r²SCAN+U predicts that Zn2Ni3O8 (C2/m) (at T = 600 K) has a median phonon mean free path for heat conduction of 35 nm, a v_median of heat-carrying phonons of 3.9 km/s and a median phonon lifetime (heat-carrying modes) of 8.2 ps.

r²SCAN+U predicts that sarcopside-type nickel orthophosphate (at T = 600 K) has a median phonon mean free path for heat conduction of 21 nm, a v_median of heat-carrying phonons of 3.5 km/s and a median phonon lifetime (heat-carrying modes) of 5.0 ps.